compound  symmetry  functional  result
K2TaNbO6  Fm-3m  MACE-MPA-0+D3(BJ) (machine-learned potential)  cell volume V 519.9 Å³; number of atoms in the cell 40
Sm4Tl3Si2  Cmmm  DFT-PBEsol  unit cell volume (18 atoms) 447.1 Å³; volume per atom 24.84 Å³
TiCu2Ga5  I4/mmm  PET-OMat-S (machine-learned potential)  cell volume 237.5 Å³; number of atoms in the cell 16
strontium orthoplumbate  Pbam  DFT-r2SCAN  conventional cell volume (Z = 2) 219.5 Å³
BaCeNCl3  Ima2  PET-OMat-S (machine-learned potential)  unit-cell volume 631.5 Å³; number of atoms in the cell 24
TiSn3C4  P3m1  PET-MAD-S 1.6 (machine-learned potential)  unit cell volume (Z = 1) 122.7 Å³; volume per atom 15.34 Å³
NbPt4Pd2  C2/m  DFT-PBEsol  volume of the conventional unit cell (Z = 2) 210.8 Å³
Sr2TlTaO6  C2/m  DFT-PBEsol  unit-cell volume (20 atoms) 279.1 Å³; volume per atom 13.96 Å³
Ti4Cr2AlSn  P-4m2  DFT-PBEsol  cell volume (Z = 1) 124.6 Å³; volume per atom 15.57 Å³
rhombohedral gadolinium oxyfluoride  -  DFT-r2SCAN  unit cell volume (hexagonal axes) 248.8 Å³; number of atoms in the cell 18
Ca2PbSnO6  P21/c  DFT-PBEsol  unit-cell volume (20 atoms) 259.8 Å³
Ti2ZnH2  I4/mmm  r²SCAN+D3  cell volume V (Z = 2) 101.7 Å³; volume per atom 10.17 Å³
Ca2GaAl2  C2/m  PET-OMat-S (machine-learned potential)  volume of the unit cell (Z = 4) 488.6 Å³
SiC  Cm  PET-MAD-S 1.6 (machine-learned potential)  unit-cell volume 254.0 Å³; number of formula units Z 12
Co4Ni  Immm  DFT-PBEsol  conventional cell volume 104.0 Å³; number of atoms in the cell 10
Sr2CuSb2O8  C2/m  MACE-MPA-0 (machine-learned potential)  conventional cell volume 463.8 Å³; number of atoms in the cell 26
Ta2N  P-31m  PET-MAD-S 1.6 (machine-learned potential)  cell volume V 120.1 Å³; number of formula units Z 3; volume per atom 13.35 Å³
VCu  P4/mmm  DFT (LDA)  cell volume (2 atoms) 23.37 Å³
Al3GaSb4  P-43m  PET-OMat-S (machine-learned potential)  volume of the conventional unit cell 241.6 Å³; number of formula units Z 1
NaTlNpCl5  C2/c  r²SCAN+U  unit cell volume 1057 Å³; number of formula units Z 4; volume per atom 33.04 Å³
LiRuZnSn  F-43m  DFT-r2SCAN  unit cell volume (Z = 4) 241.9 Å³
Mn3Fe4  I4/mmm  DFT-r2SCAN  cell volume 176.8 Å³; number of formula units Z 2
SrTa2S6  P-31m  DFT-PBEsol  cell volume V (Z = 1) 217.7 Å³; volume per atom 24.19 Å³
As2O3Te2Cl8  I-4  r²SCAN+rVV10  cell volume V (Z = 4) 1573 Å³; volume per atom 26.21 Å³